With r2SCAN, we obtain for the (10-3) surface of Ba2TiO4 (P21/c) a surface energy of 0.71 J/m^2.
Calculations on V4TeS8Br4 (Pmmn) with r²SCAN+rVV10 yield a mean atomic volume of 25.9 Å^3/atom.
With r²SCAN+D4, we obtain for anorpiment (arsenious sulfide) (P-1, #2) an E_form of -0.17 eV atom⁻¹. Measurements on As2S3 (phase not stated) find a formation enthalpy of -20 kcal/mol (298 K).
Calculations on CsRbZrI6 (F-43m, #216) with r²SCAN+rVV10 yield a theoretical density of 4.62 g/cc, an energy relative to competing phases of 5 meV/atom and a cohesive energy of 3.25 eV atom⁻¹.
With phonons alone in r²SCAN, at 300 K, we obtain for Ti2CP (P6_3/mmc, #194) an electronic mean free path ℓ at T = 300 K calculated with r²SCAN of 3.9 nm.
With r²SCAN+rVV10, we obtain for CsLiWBr6 (Pmmm) a net magnetization of 0.00 μ_B/atom.
Calculations on GaAlP2 (P3m1) (+2% biaxial strain in the (0001) plane) with PET-OMat-S+D3(BJ) (machine-learned potential) yield a mean atomic volume of 20.9 Å^3/atom.
With PET-OMat-S (machine-learned potential), we obtain for TiVC2 (P4/mmm, #123) (remark: without LO-TO splitting) a highest optical phonon frequency at Γ of 672 1/cm.
Calculations on Mg2Rh4PdB2As (P4/mbm, #127) with PBEsol yield an average linear CTE at 300 K from full quasi-harmonic PBEsol calculations of 11.7 ×10⁻⁶ K⁻¹ and a magnitude ratio of negative to positive mode contributions to the CTE at 300 K (PBEsol) of 0.0 %.
Calculations on Tl3PO4 (P63) with r²SCAN+rVV10 yield a mean atomic volume of 18.6 Å^3/atom.
With PBE, we obtain for Sn11Si (Cm, #8) a density of states within about 0.4 eV of the Fermi energy of 0.112 states/eV per atom.
With PBE, we obtain for hexagonal La2O3 (P-3m1) (+1.2% biaxial strain in the (0001) plane) a calculated electronic band gap of 3.74 eV. Experimentally, unstrained La2O3 (P-3m1) has a band gap of 6.0 eV (indirect, approximate).